{"compound": "SnTaS2", "space_group": "P63/mmc", "method": "vdW-DF-cx", "volume of the conventional unit cell (Z = 2) [Å³]": 164.2}
{"compound": "Zn4FeMn", "space_group": "P4/mmm", "method": "SevenNet-l3i5 (machine-learned potential)", "volume of the unit cell [Å³]": 83.93, "number of formula units Z": 1}
{"compound": "InSnRbCl6", "space_group": "P312", "method": "DFT (PBEsol)", "unit-cell volume (Z = 1) [Å³]": 299.7}
{"compound": "KBiC2O6", "space_group": "R-3", "method": "r2SCAN meta-GGA", "unit cell volume (hexagonal axes, 30 atoms) [Å³]": 442.5}
{"compound": "Ti3Sn", "space_group": "Cmcm", "method": "PET-MAD-S 1.6 (machine-learned potential)", "unit cell volume [Å³]": 287.6, "number of atoms in the cell": 16, "volume per atom [Å³]": 17.98}
{"compound": "Sn2Si3CGe4", "space_group": "R3m", "method": "LAK", "unit cell volume (hexagonal axes, Z = 3) [Å³]": 677.7, "volume per atom [Å³]": 22.59}
{"compound": "Ca2Li2BrCl5", "space_group": "P1", "method": "DFT (PBEsol)", "conventional cell volume [Å³]": 233.6, "number of formula units Z": 1, "volume per atom [Å³]": 23.36}
{"compound": "In3Y2N5", "space_group": "R-3m", "method": "r2SCAN meta-GGA", "cell volume V (hexagonal axes, 30 atoms) [Å³]": 402.0}
{"compound": "rocksalt hafnium nitride", "space_group": "Fm-3m", "method": "AM05", "conventional cell volume [Å³]": 90.79, "number of formula units Z": 4}
{"compound": "Mg4Pb2Se5S", "space_group": "C2/m", "method": "MACE-MPA-0+D3(BJ) (machine-learned potential)", "conventional cell volume [Å³]": 537.1, "number of atoms in the cell": 24, "volume per atom [Å³]": 22.38}
{"compound": "PdBeSe2", "space_group": "P42/mmc", "method": "r2SCAN meta-GGA", "conventional cell volume [Å³]": 155.5, "number of atoms in the cell": 8}
{"compound": "diamond-cubic germanium", "space_group": "Fd-3m", "method": "DFT (PBEsol)", "volume of the conventional unit cell (8 atoms) [Å³]": 183.9, "volume per atom [Å³]": 22.99}
{"compound": "Co3TmB2", "space_group": "P6/mmm", "method": "DFT (PBE)", "cell volume (6 atoms) [Å³]": 64.14}
{"compound": "Zr2Hf2O", "space_group": "P-3m1", "method": "TPSS", "unit cell volume (Z = 1) [Å³]": 92.59, "volume per atom [Å³]": 18.52}
{"compound": "CaCu5-type Co5La", "space_group": "P6/mmm", "method": "r2SCAN meta-GGA", "cell volume V [Å³]": 88.02, "number of formula units Z": 1, "volume per atom [Å³]": 14.67}
{"compound": "LuTaO4 (lutetium tantalate)", "space_group": "P-4m2", "method": "SevenNet-l3i5 (machine-learned potential)", "unit cell volume (6 atoms) [Å³]": 66.97}
{"compound": "Mn6HgSe7", "space_group": "I-4m2", "method": "DFT (PBEsol)", "cell volume (28 atoms) [Å³]": 703.6}
{"compound": "L12 In3Y", "method": "r2SCAN meta-GGA", "cell volume V (4 atoms) [Å³]": 98.32, "volume per atom [Å³]": 24.58}
{"compound": "vacancy-ordered double perovskite rubidium hexachloroplatinate", "method": "r2SCAN+SOC", "unit cell volume (Z = 4) [Å³]": 996.9}
{"compound": "Mo4TiNb", "space_group": "P3m1", "method": "HSE06 hybrid DFT", "cell volume V (Z = 1) [Å³]": 94.33, "volume per atom [Å³]": 15.72}
{"compound": "SnZnTe2", "space_group": "Pmmn", "method": "rev-vdW-DF2", "conventional cell volume (8 atoms) [Å³]": 251.4, "volume per atom [Å³]": 31.42}
{"compound": "LaSc2In3Te6", "space_group": "Cm", "method": "r2SCAN+SOC", "unit cell volume [Å³]": 806.1, "number of atoms in the cell": 24}
{"compound": "GaCdInF6", "space_group": "P312", "method": "PET-MAD-S 1.6 (machine-learned potential)", "volume of the unit cell (9 atoms) [Å³]": 154.6}
{"compound": "Sc4SiN3", "space_group": "P63/mmc", "method": "r2SCAN meta-GGA", "conventional cell volume [Å³]": 210.9, "number of atoms in the cell": 16, "volume per atom [Å³]": 13.18}
{"compound": "Pb5C4Ge", "space_group": "R3m", "method": "DFT-LDA", "unit-cell volume (hexagonal axes) [Å³]": 576.8, "number of atoms in the cell": 30}
{"compound": "MnNa2Ge2Se6", "space_group": "I4/mcm", "method": "revPBE+D3", "remark": "D3 may have made this false", "volume of the conventional unit cell (44 atoms) [Å³]": 1061}
{"compound": "Fe3PdPt", "space_group": "I4mm", "method": "MACE-MPA-0 (machine-learned potential)", "volume of the unit cell [Å³]": 136.3, "number of atoms in the cell": 10, "volume per atom [Å³]": 13.63}
{"compound": "YSr2KSe4", "space_group": "Cmmm", "method": "r2SCAN+rVV10", "unit cell volume (Z = 2) [Å³]": 471.4, "volume per atom [Å³]": 29.46}
{"compound": "CrMgYS4", "space_group": "Imma", "method": "r2SCAN meta-GGA", "unit-cell volume [Å³]": 607.9, "number of formula units Z": 4}
{"compound": "Ti3ZrC2", "space_group": "P-3m1", "method": "r2SCAN meta-GGA", "cell volume [Å³]": 172.4, "number of formula units Z": 2, "volume per atom [Å³]": 14.37}
{"compound": "anatase-type SnO2", "space_group": "I41/amd", "method": "DFT-LDA", "unit cell volume (Z = 4) [Å³]": 161.6, "volume per atom [Å³]": 13.47}
{"compound": "FeRbSe2", "space_group": "C2/c", "method": "DFT (PBEsol)", "cell volume V (16 atoms) [Å³]": 443.1}